DFT (PBE) gives Sn2CGe (R3m) a volume of the unit cell (hexagonal axes) of 272.8 Å³, a number of atoms in the cell of 12 and a volume per atom of 22.73 Å³.
DFT (PBE) predicts that nickel (Fm-3m) has a cell volume V (4 atoms) of 43.60 Å³ and a volume per atom of 10.90 Å³.
PBE+D3(BJ) gives Ir2Se3Te (P3m1) a unit cell volume of 125.7 Å³, a number of formula units Z of 1 and a volume per atom of 20.94 Å³.
r2SCAN meta-GGA predicts that Sr4Zr2TiO8Se2 (Pc) has a volume of the unit cell (Z = 2) of 551.1 Å³.
r2SCAN meta-GGA predicts that potassium magnesium hydride (Pm-3m) has a cell volume V of 63.60 Å³ and a number of atoms in the cell of 5.
WC predicts that Ba3Au2Cd2As4 (P-3m1) has a cell volume V of 292.7 Å³, a number of atoms in the cell of 11 and a volume per atom of 26.61 Å³.
DFT (PBEsol) gives YHOS (P21/m) a volume of the conventional unit cell (8 atoms) of 120.3 Å³ and a volume per atom of 15.03 Å³.
DFT (PBEsol) gives InGa2Al3Sb2P4 (P1) a volume of the unit cell of 283.5 Å³ and a number of atoms in the cell of 12.
MACE-MPA-0+D3(BJ) (machine-learned potential) gives Y6UO12 (R-3) a unit cell volume (hexagonal axes, Z = 3) of 811.6 Å³.
vdW-DF2 predicts that Bi2Mo2O9 (P21/c) has a unit cell volume (104 atoms) of 1678 Å³.
AM05 gives Ga2AlNP2 (Imm2) a unit cell volume of 202.6 Å³ and a number of atoms in the cell of 12.
PET-OMat-S (machine-learned potential) gives CoTi3 (P4/mmm) a cell volume V of 60.11 Å³, a number of atoms in the cell of 4 and a volume per atom of 15.03 Å³.
r²SCAN+rVV10 predicts that ZrRh2Cu (P4/mmm) has a cell volume (4 atoms) of 58.52 Å³ and a volume per atom of 14.63 Å³.
DFT (PBEsol) gives wulfenite (PbMoO4) (I41/a) a unit cell volume of 353.1 Å³ and a number of formula units Z of 4.
rev-vdW-DF2 gives CdSnO2 (P4/nmm) a unit-cell volume (8 atoms) of 161.1 Å³.
HSE06 hybrid DFT predicts that Y2Ni2In (Immm) has a unit cell volume of 199.2 Å³ and a number of atoms in the cell of 10.